Computed values

At the r²SCAN+rVV10 level, Rb3LaY2Te6 in C2/m shows a shear modulus of 18.1 GPa, a Young's modulus E of 45.4 GPa, a Poisson coefficient of 0.25, a ρ of 4.87 g cm⁻³, a hydrostatic bulk modulus of 30.5 GPa and an elastic anisotropy index Aᵁ of 1.0.
At the SevenNet-l3i5 (machine-learned potential) level, Ge1 Si5 V3 in I4mm, #107 shows a C44 of 97.31 GPa and a νH of 0.345.
At the r²SCAN+rVV10 with HSE06 band edges level, Sr-site Li in S1 Sr3 Te2 in I4/mmm, #139 (Wyckoff site 2a, (x, y, z) = (0, 0, 0), atomic chemical potentials minimizing the defect formation energy) (remark: further charges may be stable) shows a formation energy in the +1 charge state with the Fermi level at the valence band maximum of 1.96 eV, a formation energy in the 0 charge state with the Fermi level at the valence band maximum of 1.25 eV and a formation energy in the -1 charge state with the Fermi level at the valence band maximum of 1.47 eV.
According to DFT-r2SCAN, Bi1 Lu1 O8 V2 in I-4m2, #119 has a volume of 13.5 A^3/atom.
At the r²SCAN+rVV10, against HSE06's band edges level, Mg-site Ag in Cd3 Mg1 S4 in P-43m, #215 shows an acceptor level above the VBM of 1.15 eV and a deepest defect transition level, from the nearer of the VBM and CBM of 1.15 eV.
According to DFT-r2SCAN, Ni2 Ru1 W1 in P4/mmm, #123 has a Ru-site Vzz of -3.78 ×10²¹ V/m², an electric field gradient asymmetry η at the ruthenium nucleus of 0.00, a magnitude of the Ru quadrupole coupling constant of 42.0 MHz and a frequency of the uppermost Ru NQR line of 12.6 MHz.
According to DFT-r2SCAN, Hf2AlSi in P21/m has a ρλ along the worst axis of 26.1 ×10⁻¹⁶ Ω m².
According to r²SCAN with HSE06 band edges, interstitial Po in H1 La1 Po1 in P-6m2, #187 (in the growth limit that most favours this defect) (remark: further charges may be stable) has a formation energy in the +4 charge state with the Fermi level at the valence band maximum of 3.78 eV, a formation energy in the +3 charge state with the Fermi level at the valence band maximum of 4.02 eV, a formation energy in the +2 charge state with the Fermi level at the valence band maximum of 4.22 eV, a formation energy in the +1 charge state with the Fermi level at the valence band maximum of 5.12 eV, a formation energy in the 0 charge state with the Fermi level at the valence band maximum of 6.21 eV and a formation energy in the -1 charge state with the Fermi level at the valence band maximum of 7.90 eV.
At the DFT-r2SCAN level, Nd2Ti2O7 in P21 shows a C46 of 1.2 GPa.
At the DFT-r2SCAN level, C3 Ho2 O9 in I213, #199 shows a first-neighbor distance r(C–O) of 1.27 Å and a first-neighbor distance r(Ho–O) of 2.32 Å.
At the r²SCAN+rVV10 level, La1 Rb1 S4 U1 in Imma, #74 shows an abs(m_spin) on U (SOC) of 1.82 Bohr magnetons.
According to DFT-r2SCAN, B1 Be2 Cu1 S4 in Pmc21, #26 has an electronic part of the relative permittivity (εel) of 6.18, a minimum optical phonon frequency at q = 0 of 93 cm-1, a highest phonon frequency at Γ with the non-analytical term correction of 700 cm-1 and a mean infrared-active phonon frequency of 552 cm-1.
At the r²SCAN+DMFT at 600 K level, CsTl2Fe3O6 in P21 (double counting: following, kelvin: 600) shows a DMFT magnetic-ion character of the band-edge states (lesser of the two edge values, 0 if there is no gap or a broad band defines it) of 1 %.
At the DFT-r2SCAN level, Ca1 Cu4 Y1 in Immm, #71 shows an absorptive part of the interband relative permittivity at 0.5 eV of 82, an absorptive part of the interband relative permittivity at 0.75 eV of 42, an absorptive part of the interband relative permittivity at 1 eV of 28, an absorptive part of the interband relative permittivity at 1.25 eV of 21, an absorptive part of the interband relative permittivity at 1.5 eV of 18 and an absorptive part of the interband relative permittivity at 2 eV of 9.4.
According to r²SCAN+rVV10, Sr2Ga in C2/m has an E_exf per unit area of 52.5 meV Å⁻², an energy cost per atom of exfoliating a layer of 256 meV atom⁻¹, a monolayer DOS at EF of 0.72 per eV per atom, a monolayer work function of 2.84 eV and a monolayer thickness t (top to bottom atomic plane) of 5.14 Å.
According to DFT-r2SCAN, Cu1 O4 Sr1 in P-1, #2 has a bulk modulus divided by modulus of rigidity of 2.40, a longitudinal sound velocity of 4.60 km s⁻¹, a shear-wave speed cs of 2.38 km s⁻¹, a Debye-averaged speed of sound of 2.67 km s⁻¹, a Debye temperature θD of 336 K and a κL,min of 0.93 W/m-K.
According to DFT-r2SCAN, Ca1 Cd1 F8 Hg2 in I-4m2, #119 has a volume of 13.7 A^3/atom.
At the DFT-HSE06 level, Po1 Rh1 Sc1 in F-43m, #216 shows a computed electronic band gap of 0.00 eV.
According to r²SCAN+rVV10, NaIn5Se8 in P-42m has a ⟨q_Bader⟩(Na) of 0.84 e, a ⟨q_Bader⟩(In) of 1.12 e and a ⟨q_Bader⟩(Se) of -0.81 e.
At the r²SCAN with spin–orbit coupling level, C26H36N4O6 in P-1, #2 shows an energy separation of the spin-split valence bands of 0.00 meV, a valence-band spin-splitting constant of 0.00 eV Å, a magnitude of the conduction-band spin splitting of 0.00 meV and a spin-splitting parameter α of the conduction band of 0.00 eV Å.
According to r²SCAN+U, Cu3SnO4 in I-42m has a percentage of solar radiation absorbed by an opaque slab of 78 %, a VLT (10 nm film) of 79 %, a width of the photon-energy range with hyperbolic dispersion of 0.00 eV and an average imaginary part of the interband relative permittivity (800–2500 nm) of 9.2.
At the r²SCAN+U level, O7 Ti4 in P1, #1 shows a formation energy from the elements of -3.24 eV atom⁻¹. Measurements on O7 Ti4 (P-1) find a formation enthalpy of -3389.6 kJ/mol, or -3.1937 eV/atom (298 K).
According to r²SCAN shifted to the HSE06 gap, Al3 Li1 N4 Sr1 in P-1, #2 has a refractive index at 37° from [001] at a wavelength of 589 nm of 2.10, a refractive index (589 nm, nearly ⊥ bc plane) of 2.15 and a refractive index at 589 nm in a direction 44° from the b axis of 2.15.
According to DFT-r2SCAN, the (101) face of Ga1 Mg3 Pd4 in I4/mmm, #139 (outermost layer half a layer of Pd, subsurface Ga and, on the other side, outermost layer half a layer of Pd, subsurface Mg, Pd and Mg) has a surface energy γ̄ (mean of top and bottom surfaces) of 1.36 J/m2 and an average of the principal surface stresses (mean of both faces, tension positive) of 1.3 N/m.